Computed values

Formula	Space group	Functional	Minimum optical phonon frequency ω_min at the Γ point (imaginary modes negative) [1/cm]	Mean coefficient of linear thermal expansion at T = 300 K [×10⁻⁶ K⁻¹]	Mean Gruneisen parameter ⟨γ⟩ (300 K)	Isobaric heat capacity at 300 K [J/(mol K)]	Entropy at 298.15 K [J/(mol K)]
TiRuAl2	P4/mmm	DFT-PBEsol	177.6	7.861	1.358	91.96	102.48